First-principles data

Q: What does rVV10 give for ZrSe2 (space group Pca21)?
A: The cell volume V is 288.4 Å³ and the number of atoms in the cell is 12.

Task: estimate the r2SCAN result for LaY<sub>2</sub>Pd (space group Cmcm).
Answer: cell volume V 476.8 Å³ and number of formula units Z 4